First-principles data

Compound; Space group; Method; ΔHf [eV/atom]
RhKP₄O₁₂; #12; DFT (r2SCAN); -2.1